DFT results

| Crystal | Symmetry | Theory | Result |
|---|---|---|---|
| ZrAu | P4/nmm | r2SCAN | volume of the conventional unit cell 79.69 Å³; number of atoms in the cell 4 |
| CsGaF4 | I-4m2 | PBEsol | volume of the conventional unit cell (Z = 2) 236.0 Å³; volume per atom 19.66 Å³ |
| BaIrO3 | Pm-3m | HSEsol | volume of the conventional unit cell (5 atoms) 62.70 Å³; volume per atom 12.54 Å³ |
| KNiPO4 | Pna21 | r²SCAN+U | volume of the conventional unit cell (28 atoms) 392.8 Å³ |
| Al3In3P2N3Sb | Pmm2 | PBEsol | volume of the conventional unit cell (12 atoms) 218.2 Å³ |
| HfGeSi4N8 | Pm | GFN1-xTB (tight binding) | volume of the conventional unit cell 170.5 Å³; number of atoms in the cell 14 |
| Hg4SSeTe2 | P3m1 | LDA | volume of the conventional unit cell (8 atoms) 244.7 Å³ |
| Ni5Ir2Al5Si3 | R3m | r2SCAN | volume of the conventional unit cell (hexagonal axes) 564.8 Å³; number of atoms in the cell 45 |
| In$_{2}$Bi$_{2}$Te$_{5}$ | P-3m1, trigonal | r²SCAN+D3(BJ) | volume of the conventional unit cell (Z = 1) 292.4 Å³ |
| KTbSiS$_{4}$ | P2$_{1}$, monoclinic | r²SCAN+rVV10 | volume of the conventional unit cell (14 atoms) 338.4 Å³; volume per atom 24.17 Å³ |
| CsBi2F7 | Cmmm | SevenNet-l3i5 (machine-learned potential) | volume of the conventional unit cell 404.8 Å³; number of formula units Z 2 |
| PtB | P-3m1, trigonal | PBEsol | volume of the conventional unit cell (4 atoms) 45.63 Å³; volume per atom 11.41 Å³ |
| Ca$_{3}$SeC$_{3}$ | P-6m2, hexagonal | rSCAN | volume of the conventional unit cell (7 atoms) 132.7 Å³ |
| SnGeSi | Imm2, orthorhombic | PBEsol | volume of the conventional unit cell (Z = 4) 302.1 Å³; volume per atom 25.18 Å³ |
| HgInAlTe4 | I-4 | r2SCAN | volume of the conventional unit cell (Z = 2) 488.3 Å³ |
| ordered CuSn$_{0.5}$Ge$_{0.5}$O$_{3}$ | R3, rhombohedral | r2SCAN | volume of the conventional unit cell (hexagonal axes, 30 atoms) 308.4 Å³ |
| ordered Hf$_{2.5}$Ti$_{0.5}$ZrO | I4/mmm, tetragonal | r2SCAN | volume of the conventional unit cell 354.6 Å³; number of atoms in the cell 20; volume per atom 17.73 Å³ |
| CdIn2NpCl8 | P2/m | r²SCAN+rVV10 | volume of the conventional unit cell (Z = 1) 363.8 Å³ |
| SrCoAs2O7 | P21/c | r²SCAN+U | volume of the conventional unit cell 608.1 Å³; number of atoms in the cell 44; volume per atom 13.82 Å³ |
| CaAl$_{2}$ZrO$_{6}$ | Imm2, orthorhombic | SevenNet-0 (machine-learned potential) | volume of the conventional unit cell (Z = 2) 204.4 Å³ |
| Ta$_{3}$Re$_{7}$ | P3m1, trigonal | PBEsol | volume of the conventional unit cell (Z = 1) 155.5 Å³; volume per atom 15.55 Å³ |
| LiCrTe2 | I41/amd | r2SCAN | volume of the conventional unit cell (Z = 4) 378.7 Å³ |
| Y$_{2}$ZnNi$_{3}$ | R-3m, rhombohedral | rVV10 | volume of the conventional unit cell (hexagonal axes, 18 atoms) 298.5 Å³ |
| Sr$_{3}$Pd$_{2}$B$_{2}$ON$_{2}$ | I4/mmm, tetragonal | r²SCAN+rVV10 | volume of the conventional unit cell (Z = 2) 304.2 Å³; volume per atom 15.21 Å³ |